Mg2NbNi9 (space group P4/mmm, tetragonal)
functional: r2SCAN meta-GGA
E_hull: 39 meV per atom
cohesive energy Ec: 4.45 eV/atom
electronic density of states at the Fermi level N(EF): 0.46 per eV per atom
band-structure Sommerfeld coefficient γ_band: 13.1 mJ/(mol K²)
mass per unit volume: 7.84 g cm⁻³